According to r²SCAN, tetragonal ScAl$_2$Ga$_2$N$_5$ (I$\bar{4}$m2, #119) has a cell volume V of 231.8 Å³ and a number of formula units Z of 2.
At the r²SCAN level, cubic NaIn$_3$F$_6$ (Fm$\bar{3}$m, #225) shows a cell volume V of 646.0 Å³ and a number of atoms in the cell of 40.
At the r²SCAN level, tetragonal Li$_2$LuYO$_4$ (P4/mmm, #123) shows a cell volume V (Z = 1) of 85.12 Å³ and a volume per atom of 10.64 Å³.
At the PET-OMat-S (machine-learned potential) level, monoclinic PtGe$_7$SeTe$_7$ (Cm, #8) shows a cell volume V (32 atoms) of 865.2 Å³.
According to r²SCAN, DyFe4Si2 (Pnnm) has a cell volume V of 198.1 Å³, a number of formula units Z of 2 and a volume per atom of 14.15 Å³.
At the r2SCAN+rVV10 level, triclinic GdSnI$_8$O$_{23}$Cl (P1, #1) shows a cell volume V of 554.2 Å³ and a number of formula units Z of 1.
At the GFN1-xTB (tight binding) level, fluorite-type CoSi2 (Fm-3m) shows a cell volume V of 164.1 Å³ and a number of atoms in the cell of 12.
According to SevenNet-l3i5 (machine-learned potential), Ta3V2CN4 (P3m1) has a cell volume V of 104.1 Å³, a number of formula units Z of 1 and a volume per atom of 10.41 Å³.
At the PBE level, L12 ScPt$_3$ (Pm$\bar{3}$m, #221) shows a cell volume V (Z = 1) of 64.24 Å³.
At the r2SCAN+rVV10 level, monoclinic Ba(OH)$_2$·H$_2$O (Pm, #6) shows a cell volume V (Z = 1) of 75.04 Å³.
At the PBEsol level, trigonal In$_3$PBi$_2$ (P3m1, #156) shows a cell volume V (6 atoms) of 200.7 Å³.
At the MACE-MPA-0 (machine-learned potential) level, orthorhombic Y$_3$As$_2$PO$_{12}$ (C222, #21) shows a cell volume V (36 atoms) of 813.3 Å³.